DFT results

Task: estimate the r²SCAN+U result for trigonal CoGeTeO6 in #163 (at 300 K).
Answer: wavenumber below which modes carry 50% of the heat in a polycrystal with 100 nm grains 105 1/cm and wavenumber below which modes carry 90% of the heat in a polycrystal with 100 nm grains 279 1/cm

Q: What does r2SCAN give for monoclinic RbKAgF6 in #8 (at 300 K)?
A: The wavenumber below which modes carry 50% of the heat in a polycrystal with 100 nm grains is 46 1/cm and the wavenumber below which modes carry 90% of the heat in a polycrystal with 100 nm grains is 122 1/cm.

Task: estimate the r2SCAN result for CaZnOS in Cmc21 (at 600 K).
Answer: wavenumber below which modes carry 50% of the heat in a polycrystal with 100 nm grains 76 1/cm and wavenumber below which modes carry 90% of the heat in a polycrystal with 100 nm grains 199 1/cm

Q: What does r2SCAN give for monoclinic FeAs4 in #12 (at 600 K)?
A: The wavenumber below which modes carry 50% of the heat in a polycrystal with 100 nm grains is 105 1/cm and the wavenumber below which modes carry 90% of the heat in a polycrystal with 100 nm grains is 207 1/cm.

Task: estimate the r2SCAN result for orthorhombic KNaAl2O(AsO4)2 in #62 (at 300 K).
Answer: wavenumber below which modes carry 90% of the heat in a polycrystal with 100 nm grains 552 1/cm

Q: What does r²SCAN+U give for cubic Sr6UO8 in #225 (at 300 K)?
A: The wavenumber below which modes carry 50% of the heat in a polycrystal with 100 nm grains is 61 1/cm and the wavenumber below which modes carry 90% of the heat in a polycrystal with 100 nm grains is 215 1/cm.

Task: estimate the r2SCAN result for tetragonal Zr3Ge in #86 (at 300 K).
Answer: wavenumber below which modes carry 50% of the heat in a polycrystal with 100 nm grains 69 1/cm and wavenumber below which modes carry 90% of the heat in a polycrystal with 100 nm grains 149 1/cm

Task: estimate the r2SCAN result for tetragonal SrB2C2 in #140 (at 300 K).
Answer: wavenumber below which modes carry 50% of the heat in a polycrystal with 100 nm grains 319 1/cm and wavenumber below which modes carry 90% of the heat in a polycrystal with 100 nm grains 675 1/cm

Q: What does r²SCAN+rVV10 give for BaSrMgAs2 in Cmc21 (at 600 K)?
A: The wavenumber below which modes carry 50% of the heat in a polycrystal with 100 nm grains is 46 1/cm and the wavenumber below which modes carry 90% of the heat in a polycrystal with 100 nm grains is 105 1/cm.

Task: estimate the r2SCAN result for Sr2TmTaO6 in P21/c (at 600 K).
Answer: wavenumber below which modes carry 50% of the heat in a polycrystal with 100 nm grains 67 1/cm and wavenumber below which modes carry 90% of the heat in a polycrystal with 100 nm grains 310 1/cm

Q: What does r2SCAN give for monoclinic Ca3CuRhO6 in #15 (at 600 K)?
A: The wavenumber below which modes carry 50% of the heat in a polycrystal with 100 nm grains is 79 1/cm and the wavenumber below which modes carry 90% of the heat in a polycrystal with 100 nm grains is 264 1/cm.

Task: estimate the r²SCAN+rVV10 result for orthorhombic strontium iodide in #62 (at 300 K).
Answer: wavenumber below which modes carry 50% of the heat in a polycrystal with 100 nm grains 29 1/cm and wavenumber below which modes carry 90% of the heat in a polycrystal with 100 nm grains 76 1/cm

Q: What does r2SCAN give for La3ScO6 in R-3 (at 600 K)?
A: The wavenumber below which modes carry 50% of the heat in a polycrystal with 100 nm grains is 56 1/cm and the wavenumber below which modes carry 90% of the heat in a polycrystal with 100 nm grains is 143 1/cm.

Q: What does r2SCAN give for Ca3In2P4 in Pnnm (at 300 K)?
A: The wavenumber below which modes carry 50% of the heat in a polycrystal with 100 nm grains is 55 1/cm and the wavenumber below which modes carry 90% of the heat in a polycrystal with 100 nm grains is 216 1/cm.

Task: estimate the r²SCAN+rVV10 result for tetragonal Cu2ZnMnTe4 in #121 (at 300 K).
Answer: wavenumber below which modes carry 50% of the heat in a polycrystal with 100 nm grains 35 1/cm and wavenumber below which modes carry 90% of the heat in a polycrystal with 100 nm grains 87 1/cm

Q: What does r2SCAN give for Zr2N2S in P63/mmc (at 300 K)?
A: The wavenumber below which modes carry 50% of the heat in a polycrystal with 100 nm grains is 135 1/cm and the wavenumber below which modes carry 90% of the heat in a polycrystal with 100 nm grains is 263 1/cm.

Task: estimate the r2SCAN result for orthorhombic Li2CdSiO4 in #62 (at 600 K).
Answer: wavenumber below which modes carry 50% of the heat in a polycrystal with 100 nm grains 67 1/cm and wavenumber below which modes carry 90% of the heat in a polycrystal with 100 nm grains 225 1/cm

Task: estimate the r2SCAN result for triclinic Rb2Li2GeO4 in #2 (at 300 K).
Answer: wavenumber below which modes carry 50% of the heat in a polycrystal with 100 nm grains 45 1/cm and wavenumber below which modes carry 90% of the heat in a polycrystal with 100 nm grains 306 1/cm

Task: estimate the r²SCAN+rVV10 result for monoclinic Y4TeSe5 in #12 (at 300 K).
Answer: wavenumber below which modes carry 50% of the heat in a polycrystal with 100 nm grains 61 1/cm and wavenumber below which modes carry 90% of the heat in a polycrystal with 100 nm grains 140 1/cm

Q: What does r2SCAN give for cubic Zr3Ni3Sb4 in #220 (at 300 K)?
A: The wavenumber below which modes carry 50% of the heat in a polycrystal with 100 nm grains is 66 1/cm and the wavenumber below which modes carry 90% of the heat in a polycrystal with 100 nm grains is 141 1/cm.

Task: estimate the r²SCAN+rVV10 result for NiS6F2 in C2/m (at 300 K).
Answer: wavenumber below which modes carry 50% of the heat in a polycrystal with 100 nm grains 85 1/cm and wavenumber below which modes carry 90% of the heat in a polycrystal with 100 nm grains 164 1/cm

Task: estimate the r²SCAN+rVV10 result for WMo3Te2Se6 in P-6m2 (at 600 K).
Answer: wavenumber below which modes carry 50% of the heat in a polycrystal with 100 nm grains 76 1/cm and wavenumber below which modes carry 90% of the heat in a polycrystal with 100 nm grains 126 1/cm

Q: What does r2SCAN give for monoclinic Na3Sc(BO3)2 in #14 (at 300 K)?
A: The wavenumber below which modes carry 50% of the heat in a polycrystal with 100 nm grains is 85 1/cm and the wavenumber below which modes carry 90% of the heat in a polycrystal with 100 nm grains is 385 1/cm.

Task: estimate the r2SCAN result for spodiosite-type Ca2(AsO4)Cl (at 300 K).
Answer: wavenumber below which modes carry 50% of the heat in a polycrystal with 100 nm grains 80 1/cm and wavenumber below which modes carry 90% of the heat in a polycrystal with 100 nm grains 264 1/cm

Task: estimate the r²SCAN+rVV10 result for monoclinic bismuth diselenide in #12 (at 300 K).
Answer: wavenumber below which modes carry 50% of the heat in a polycrystal with 100 nm grains 34 1/cm and wavenumber below which modes carry 90% of the heat in a polycrystal with 100 nm grains 99 1/cm

Task: estimate the r2SCAN result for K2GeF6 in P-3m1 (at 300 K).
Answer: wavenumber below which modes carry 50% of the heat in a polycrystal with 100 nm grains 63 1/cm and wavenumber below which modes carry 90% of the heat in a polycrystal with 100 nm grains 345 1/cm

Q: What does r²SCAN+U give for rhombohedral nickel hexafluorosilicate in #148 (at 300 K)?
A: The wavenumber below which modes carry 50% of the heat in a polycrystal with 100 nm grains is 85 1/cm and the wavenumber below which modes carry 90% of the heat in a polycrystal with 100 nm grains is 182 1/cm.

Q: What does r2SCAN give for hexagonal MnV3S8 in #186 (at 600 K)?
A: The wavenumber below which modes carry 50% of the heat in a polycrystal with 100 nm grains is 54 1/cm and the wavenumber below which modes carry 90% of the heat in a polycrystal with 100 nm grains is 103 1/cm.

Q: What does r²SCAN+rVV10 give for tetragonal bismuth oxychloride in #129 (at 600 K)?
A: The wavenumber below which modes carry 50% of the heat in a polycrystal with 100 nm grains is 68 1/cm and the wavenumber below which modes carry 90% of the heat in a polycrystal with 100 nm grains is 366 1/cm.

Q: What does r2SCAN give for orthorhombic MnPd2 in #62 (at 300 K)?
A: The wavenumber below which modes carry 50% of the heat in a polycrystal with 100 nm grains is 81 1/cm and the wavenumber below which modes carry 90% of the heat in a polycrystal with 100 nm grains is 151 1/cm.

Q: What does r²SCAN+U give for cubic ZnCoAl4O8 in #216 (at 300 K)?
A: The wavenumber below which modes carry 50% of the heat in a polycrystal with 100 nm grains is 134 1/cm and the wavenumber below which modes carry 90% of the heat in a polycrystal with 100 nm grains is 373 1/cm.

Q: What does r2SCAN give for boron oxide-II (at 600 K)?
A: The wavenumber below which modes carry 50% of the heat in a polycrystal with 100 nm grains is 240 1/cm and the wavenumber below which modes carry 90% of the heat in a polycrystal with 100 nm grains is 582 1/cm.